Crystal & Space group & Case & Functional & Remark & Result & experiment \\
\hline
BAs(110) with a HfSe$_2$(0001) overlayer & - & - & r²SCAN+rVV10 & - & interface separation energy 0.271 J m-2; d$_{min}$ (film–substrate) 3.56 angstrom; dipole-induced potential shift at the interface -0.0249 eV & - \\
Ga$_2$Pd$_7$Zr & I4/mmm, No. 139 & - & r²SCAN & - & imaginary dielectric function ε$_2$ (interband only) at 0.5 eV 29; imaginary dielectric function ε$_2$ (interband only) at 0.75 eV 25; imaginary dielectric function ε$_2$ (interband only) at 1 eV 25; imaginary dielectric function ε$_2$ (interband only) at 1.25 eV 21; imaginary dielectric function ε$_2$ (interband only) at 1.5 eV 40; imaginary dielectric function ε$_2$ (interband only) at 2 eV 34 & - \\
Fm-3m CdF2(111) on R-3m YOF(0001) & - & - & r²SCAN+rVV10 with HSE06 band edges & - & valence band offset of CdF$_2$ with respect to YOF -2.40 eV; conduction band offset of CdF$_2$ with respect to YOF -3.84 eV & - \\
InI(010)/BaF$_2$(110) heterointerface & - & - & r²SCAN+rVV10 with HSE06 band edges & - & valence band offset of InI with respect to BaF$_2$ 4.81 eV; conduction band offset of InI with respect to BaF$_2$ -2.61 eV & - \\
B1 NSc & - & temp. 600 K & r²SCAN & - & κ$_{lat}$ 17 W/(m K); lattice thermal conductivity without isotope scattering 17 W/(m K); lattice thermal conductivity of a polycrystal with 100 nm grains 13 W/(m K); thermal diffusivity α (lattice only) 5.2 mm²/s; isochoric heat capacity Cv 3.37 MJ/(m³ K); mode-heat-capacity-weighted average anharmonic linewidth as a percentage of frequency 3.0 & - \\
Ru$_6$TaTi$_5$ & Immm, No. 71 & - & r²SCAN & - & imaginary dielectric function ε$_2$ (interband only) at 3 eV 29; imaginary dielectric function ε$_2$ (interband only) at 5 eV 16 & - \\
Hf5ZrFe4 & P4/mmm & - & r²SCAN & - & heat of formation -0.08 eV/atom & - \\
Cu$_4$Sc$_3$Si$_4$ & Immm, No. 71 & - & r²SCAN & - & unscreened Drude plasma frequency ħω_p 3.15 eV; minimum principal-axis bare plasma energy ħω_p,min 2.39 eV; energy of the lowest plasmon mode 16.75 eV; solar absorptance of an opaque sample 49 %; visible light transmittance of a 10 nm film 21 %; width of the hyperbolic frequency range 0.00 eV & - \\
rhodochrosite (MnCO3) & - & -2% strain applied along the [0001] axis & DFT-LDA & - & magnetization M 0.00 μB/atom & - \\
6H-SZn & - & biaxially strained by +2% in the (10$\bar{1}$0) plane, cell otherwise fixed & HSE & - & calculated electronic band gap 3.08 eV & unstrained SZn (6H, P63mc): band gap = 3.84 eV \\
YScCuGa & F-43m & - & r²SCAN & - & L* value 73; CIELAB a* (+ red, − green) 4; CIELAB b* (+ yellow, − blue) 4; C* (CIELAB color) 6 & - \\
Ru$_2$WZn & P4/mmm, No. 123 & - & WC & without LO-TO splitting & highest Γ-point phonon frequency 221 1/cm & - \\
Ag$_2$AlAsS$_4$ & P1, No. 1 & - & HISS & doubtful: this method may have relaxed the cell to another structure than the given one & lowest optical phonon frequency at Γ (imaginary shown as negative) 32.96 1/cm & - \\
ordered Sc$_{0.5}$In$_{0.5}$N & R$\bar{3}$m, No. 166 & - & GGA-PBEsol & - & lowest optical phonon frequency at Γ (imaginary shown as negative) 133.3 1/cm; average ε$_∞$ 9.115; direction-averaged n(0) 3.019; birefringence (n$_e$ − n$_o$) -0.080 & - \\
chalcopyrite ZnGeSb2 & I-42d & at 300 K & r²SCAN+rVV10 & - & cubic anharmonicity of the forces at classical thermal amplitudes as a percentage of the harmonic term 18; percentage contribution of four-phonon processes to the scattering of heat-carrying phonons 14; 100 × κ$_C$/(κ$_P$ + κ$_C$) 1 & - \\
Sc4GeC2Bi & P-6m2 & - & r²SCAN & - & occupied C 2p band centre relative to E$_F$ -2.19 eV; 6s orbital population per Bi atom (occupied states) 1.8; occupied Bi 6s band centre relative to E$_F$ -11.41 eV; 6p orbital population per Bi atom (occupied states) 3.6; occupied Bi 6p band centre relative to E$_F$ -3.21 eV & - \\
Au(111)–HfO$_2$(111) (baddeleyite type) interface & - & - & r²SCAN+rVV10 & this method failed a lab check: a work of adhesion's change between two substrates & work of interfacial separation per unit area 0.690 J m-2; work of adhesion (lesser of the work of separation and twice the metal surface energy) 0.695 J m-2; wetting angle θ 116 deg & - \\
ordered Ba$_{0.75}$Sr$_{0.25}$O & R$\bar{3}$m, No. 166 & - & r²SCAN & - & shear elastic modulus 41 GPa; Young's modulus E 105 GPa & - \\
XeF2 & I4/mmm & +1.5% uniaxial strain along [001] & DD-PBE0 & - & calculated lowest direct bandgap 7.305 eV & - \\
AsGeNi$_6$ & P4/mmm, No. 123 & - & r²SCAN & - & cell volume per atom 11.1 Å3/atom & - \\
PRhSe & P2$_1$3, No. 198 & selenium vacancy (V$_{Se}$) & r²SCAN with HSE06 band edges & further charges may be stable & luminescence band width at 300 K for capture of an electron by the defect with charge +1 0.26 eV & - \\
Au$_3$CuIn$_3$Pd$_2$ & P$\bar{6}$2m, No. 189 & - & r²SCAN & - & (ρλ)_max (worst transport axis) 12.7 ×10⁻¹⁶ Ω m² & - \\
Ba2Pd6PtSb & C2/m & - & r²SCAN & - & main component V$_{zz}$ of the EFG tensor at Ba -2.47 ×10²¹ V/m²; asymmetry parameter of the electric field gradient at Ba 0.85; magnitude of C$_Q$(Ba) 14.1 MHz; highest Ba NQR frequency 7.86 MHz; main component V$_{zz}$ of the EFG tensor at Sb -16.3 ×10²¹ V/m²; asymmetry parameter of the electric field gradient at Sb 0.41 & - \\
Pd$_9$SbSn$_2$ & P4/mmm, No. 123 & - & r²SCAN & - & imaginary dielectric function ε$_2$ (interband only) at 0.5 eV 32; imaginary dielectric function ε$_2$ (interband only) at 0.75 eV 24; imaginary dielectric function ε$_2$ (interband only) at 1 eV 36; imaginary dielectric function ε$_2$ (interband only) at 1.25 eV 57; imaginary dielectric function ε$_2$ (interband only) at 1.5 eV 50; imaginary dielectric function ε$_2$ (interband only) at 2 eV 33 & - \\
Sr$_3$V$_2$O$_8$(0001)/PbTe(111) heterointerface & - & - & r²SCAN+rVV10 with HSE06 band edges & - & valence band offset of Sr$_3$V$_2$O$_8$ with respect to PbTe -3.00 eV & - \\
PbFCl-type PrOCl & P4/nmm & holes & r²SCAN with spin–orbit coupling & - & thermopower S with 1e+18 carriers/cm³ at 300 K 786 μV/K; thermopower S with 1e+19 carriers/cm³ at 300 K 588 μV/K; thermopower S with 1e+20 carriers/cm³ at 300 K 392 μV/K; thermopower S with 1e+21 carriers/cm³ at 300 K 201 μV/K & - \\
C$_{22}$H$_{44}$N$_2$O$_4$ & P$\bar{1}$, No. 2 & - & r²SCAN+rVV10 & - & stiffness coefficient c$_{44}$ 23.1 GPa; stiffness coefficient c$_{55}$ 5.0 GPa; stiffness coefficient c$_{66}$ 5.6 GPa; stiffness coefficient c$_{14}$ -3.9 GPa; stiffness coefficient c$_{15}$ 1.3 GPa; stiffness coefficient c$_{16}$ -2.6 GPa & - \\
Cs$_2$F$_6$Zr & P$\bar{3}$m1, No. 164 & fluorine vacancy (V$_{F}$) & r²SCAN with HSE06 band edges & - & number of unpaired electrons (q = +1) 0.00; number of unpaired electrons (q = 0) 1; number of unpaired electrons (q = -1) 0.00 & - \\
amorphous 49.6In$_2$O$_3$–45SnO$_2$–5.4Ga$_2$O$_3$ (mol%) & - & - & r²SCAN+rVV10 & a learned potential made the glass; this method failed its lab check; its conductivities tend to be low & harmonic Allen-Feldman heat conductivity at 300 K 0.781 W/(m K); coefficient of thermal diffusivity at 300 K 0.316 mm²/s & - \\
SbZr$_3$ & Pmmn, No. 59 & - & HSEsol & - & calculated electronic band gap 0.00 eV & - \\
BaSm2PtO5 & P4/mbm & Pt on Sm's site & HSE & 4f levels left out & charge-state transition level (+/-) referenced to the VBM 1.02 eV; charge-state transition level (+/-) under the CBM 2.88 eV; charge-state transition level (-/2-) referenced to the VBM 2.25 eV; charge-state transition level (-/2-) under the CBM 1.64 eV; charge-state transition level (2-/3-) referenced to the VBM 2.53 eV; charge-state transition level (2-/3-) under the CBM 1.37 eV & - \\
S$_3$Ti & Cmcm, No. 63 & electrons & r²SCAN with spin–orbit coupling & The undoped crystal's own electrons and holes change the coefficient by 10 μV/K or more up to 10¹⁹ per cm³ at 600 K and up to 10²⁰ at 900 K, and the second set's often at heavier doping and lower temperature too. Those values, of which some even have their sign reversed, hang on the gap, and on giving electrons and holes the same relaxation time. r2SCAN usually makes a gap too narrow. HSE06 gives these bands a gap of 1.00 eV & thermopower S with 1e+18 carriers/cm³ at 300 K -512 μV/K; thermopower S with 1e+19 carriers/cm³ at 300 K -316 μV/K; thermopower S with 1e+20 carriers/cm³ at 300 K -140 μV/K; thermopower S with 1e+21 carriers/cm³ at 300 K -42 μV/K & - \\